DFT results

Compound	Space group	Case	Method	Remark	Result
Ni5SnAs	P4/mmm	-	r²SCAN	-	volume-normalized absorption cross section of a small nanosphere in water (400–700 nm) 21 μm²/μm³; volume-normalized absorption cross section of a small nanosphere in water (700–1350 nm) 4.4 μm²/μm³
La5Sn3I	P63/mcm	-	r²SCAN	-	principal EFG component Vzz at the Sn site 8.22 ×10²¹ V/m²; asymmetry parameter η of the Sn EFG tensor 0.11; principal EFG component Vzz at the I site -6.63 ×10²¹ V/m²; asymmetry parameter η of the I EFG tensor 0.00; abs(CQ) for I 110 MHz; highest-frequency I NQR line 33.1 MHz
SrB4N5H	P21/c	-	r²SCAN	-	ΔHf -1.21 eV atom⁻¹
amorphous Ti37Hf32Al31 oxide	-	-	r2SCAN+rVV10	a learned potential made the glass	density ρ 5.693 g/cm³; Young modulus 134.459 GPa; average cation coordination number 5.616; average bond length 1.973 Å; ΔEf -3.410 eV atom⁻¹
Pb2VO2F5	P-1	-	r²SCAN	-	oxygen 2p occupation number per atom 4.6; oxygen 2p band centre (filled states only, valence band top at zero) -2.28 eV; fluorine 2p occupation number per atom 5.6; fluorine 2p band centre (filled states only, valence band top at zero) -3.27 eV
Ti3NbPd2	P4/mmm	-	r²SCAN	-	Ti 3d partial density of states at the Fermi level per eV per Ti atom 1.46; Nb 4d partial density of states at the Fermi level per eV per Nb atom 0.94; Pd 4d partial density of states at the Fermi level per eV per Pd atom 0.34
Ba2LaSbO6	R-3	N at the O position	r2SCAN with HSE06 band edges	-	no. of unpaired e⁻ (charge +3) 0.00; no. of unpaired e⁻ (charge +2) 1; no. of unpaired e⁻ (charge 0) 1; no. of unpaired e⁻ (charge -1) 0.00
LiAc(CO3)2	C2/c	-	r²SCAN	-	elastic tensor component C46 21.4 GPa
monoclinic ScAl3N4 (010) [wurtzite (11-20)] covered by cubic ZnSe (110)	-	-	r2SCAN+rVV10	-	W_sep 0.932 J/m2; minimum atom–atom distance between film and substrate 1.95 Å; interfacial dipole energy 0.883 eV
ordered Hf0.25Zr0.75N(10-11) surface	R-3m	N-terminated, with Zr and Hf beneath and, on the other side, N-terminated, with Zr, N and Zr beneath	r²SCAN	-	mean specific surface energy 2.58 J/m2; azimuthally averaged mean surface stress (tensile > 0) 0.0 N/m
ordered Mg0.75Hg0.25S	P-43m	-	r²SCAN	-	hole eff. mass (directional harmonic avg.) 0.584 m_0
Nb6ZnIn	Cmmm	-	r²SCAN	-	unscreened Drude plasma frequency ħω_p 4.24 eV; minimum unscreened plasma energy over polarizations 3.73 eV; lowest bulk plasmon energy 19.11 eV; plasmonic quality factor −ε1/ε2 at 633 nm 0.01; fraction of incident sunlight absorbed by an opaque specimen 38 %; luminous transmittance T_lum for a 10 nm thin film 15 %